Simulation summary

With HSE06 + SOC, we obtain for the InP/AlAs heterojunction grown on In0.8125Al0.1875P(001) a band offset CBM(AlAs) − CBM(InP) of 0.312 eV, a band offset VBM(InP) − VBM(AlAs) of 0.049 eV, a calculated bandgap of InP of 1.405 eV and a calculated bandgap of AlAs of 1.766 eV.